formula; symmetry; system; method; remark; result
PmGdO2I2; P4mm; -; r²SCAN+rVV10; 4f levels left out; "hull distance 2 meV atom⁻¹; ρ 6.63 g/cm³; net moment μ_net not counting the promethium 4f electrons 0.00 μB per formula unit"
In3GaS4; Cm; +1% biaxial strain in the (100) plane; HSE06+D3(BJ); -; computed VBM–CBM gap 1.54 eV